DFT results

* NaCu2PSe4 (I-42m): r²SCAN cell volume V 357.8 Å³, number of formula units Z 2, volume per atom 22.36 Å³
* SrThCl6 (R-3): GGA-PBEsol cell volume V (hexagonal axes, 24 atoms) 765.8 Å³
* W (Fm-3m): TPSS cell volume V 65.10 Å³, number of atoms in the cell 4
* Li2IrZn (F-43m): LDA cell volume V 199.0 Å³, number of atoms in the cell 16
* ZnHg3Te4 (R3m): Stillinger-Weber (force field) cell volume V (hexagonal axes) 773.4 Å³, number of formula units Z 3
* LaCoC2 (Cc): r²SCAN cell volume V 216.0 Å³, number of atoms in the cell 16
* Y5ZnS4 (I4/m): r²SCAN cell volume V 438.4 Å³, number of atoms in the cell 20
* CdMg3S4 (Pmm2): revTPSS cell volume V 188.5 Å³, number of formula units Z 1
* Li4CuNI2 (Immm): r²SCAN cell volume V (16 atoms) 319.6 Å³
* Heusler YPd2Sn: LDA cell volume V 291.4 Å³, number of formula units Z 4, volume per atom 18.21 Å³
* Ti3TaNb2GeSi2 (Imm2): r²SCAN cell volume V (Z = 4) 575.7 Å³, volume per atom 15.99 Å³
* SrGa2 (P6/mmm): GGA-PBEsol cell volume V (3 atoms) 74.97 Å³, volume per atom 24.99 Å³
* K3LiMo6Se8 (P-1): r2SCANh cell volume V 418.3 Å³, number of formula units Z 1
* V4CrS4 (I4/m): MACE-MPA-0 (machine-learned potential) cell volume V (Z = 2) 248.4 Å³, volume per atom 13.80 Å³
* ZrCd3 (Pm-3m): r²SCAN cell volume V 84.54 Å³, number of formula units Z 1
* InGaS2 (R3m): PBE+D3 cell volume V (hexagonal axes) 289.7 Å³, number of formula units Z 3, volume per atom 24.15 Å³